Computed values

Q: What does r2SCAN give for the (130) surface of Er5Sc2Pd2Sn2 (Imm2)?
A: The surface energy σ is 1.10 J m-2.

Task: estimate the r2SCAN result for the (121) olivine-type cadmium orthogermanate surface (Pnma).
Answer: surface energy σ 0.99 J m-2

Task: estimate the r2SCAN result for the (103) surface of Nb2Mo (I4/mmm).
Answer: surface energy σ 2.54 J m-2

Task: estimate the r2SCAN result for the (130) tetragonal N5 Ti4 surface (I4/m).
Answer: surface energy σ 1.27 J m-2

Task: estimate the r2SCAN result for the (103) tetragonal Li3 S8 V1 Zn4 surface (P-4).
Answer: surface energy σ 0.47 J m-2

Task: estimate the r2SCAN+U+rVV10 result for the (10-11) face of rhombohedral sodium manganese trichloride (NaMnCl3) (R-3).
Answer: surface energy σ 0.40 J m-2

Task: estimate the r2SCAN result for the (123) orthorhombic Er3 Ga8 Rh3 surface (Immm).
Answer: surface energy σ 1.35 J m-2

Q: What does r2SCAN give for the (10-11) hexagonal Al3 Ca2 Ni1 surface (P6_3/mmc) (outermost layer a half layer of Ni, subsurface Al)?
A: The surface energy σ is 1.12 J m-2.

Task: estimate the HISS result for the (11-20) surface of Zr2TiN (P63/mmc) (4.8 Å film) (remark: doubtful: it includes the strain energy of another functional's geometry).
Answer: surface energy σ 2.19 J m-2

Task: estimate the r2SCAN result for the (001) tetragonal Cu1 S16 Tl1 Zn14 surface (P-4m2).
Answer: surface energy σ 0.75 J m-2

Task: estimate the r2SCAN+rVV10 result for the (001) tetragonal Ga1 Ge2 Sb1 surface (I-42d).
Answer: surface energy σ 0.85 J m-2

Q: What does optB86b-vdW give for the (110) tetragonal Al3 Pt2 Rh1 surface (P4/mmm) (6.2-Å-thick slab) (remark: doubtful: it includes the strain energy of another functional's geometry)?
A: The surface energy σ is 1.71 J m-2.

Q: What does r2SCAN+rVV10 give for the (011) surface of Cu2GeTeS2 (Imm2)?
A: The surface energy σ is 0.53 J m-2.

Q: What does r2SCAN give for the (100) tetragonal Ag1 Al1 Se4 Sn1 surface (I-4)?
A: The surface energy σ is 0.50 J m-2.

Q: What does r2SCAN give for the (11-1) monoclinic Cu1 O8 Rh1 S2 surface (C2/m)?
A: The surface energy σ is 0.41 J m-2.

Task: estimate the HSE06 result for the (110) monoclinic O3 Sr1 Tc1 surface (C2/m) (10.4-Å-thick slab) (remark: doubtful: it includes the strain energy of another functional's geometry).
Answer: surface energy σ 0.80 J m-2

Q: What does r2SCAN+rVV10 give for the (100) NaCl-type yttrium antimonide surface (outermost layer YSb, subsurface YSb)?
A: The surface energy σ is 0.75 J m-2.

Task: estimate the r2SCAN result for the (107) tetragonal Co3 Ni4 surface (I4/mmm) (outermost layer Co3 Ni4, subsurface Co3 Ni4).
Answer: surface energy σ 2.23 J m-2

Task: estimate the r2SCAN+rVV10 result for the (001) face of orthorhombic cobalt oxide hydroxide (CoO(OH)) (Pmn2_1) (treated as non-magnetic).
Answer: surface energy σ 1.65 J m-2

Task: estimate the r2SCAN+rVV10 result for the (100) cubic Pb1 Te2 surface (Pa-3) (outermost layer Te, subsurface Pb).
Answer: surface energy σ 0.28 J m-2

Q: What does r2SCAN give for the (0001) hexagonal zirconium monophosphide surface (outermost layer a half layer of P, subsurface Zr)?
A: The surface energy σ is 2.09 J m-2.

Task: estimate the r2SCAN result for the (10-10) hafnium lead carbide MAX phase surface.
Answer: surface energy σ 1.55 J m-2

Task: estimate the HSE06 result for the (10-11) rhombohedral Mo3 N2 surface (R-3c) (4.2-Å-thick slab) (remark: doubtful: it includes the strain energy of another functional's geometry).
Answer: surface energy σ 2.09 J m-2

Q: What does r2SCAN give for the (10-13) hexagonal Au2 Ca1 Ga2 Zr1 surface (P-6m2)?
A: The surface energy σ is 1.24 J m-2.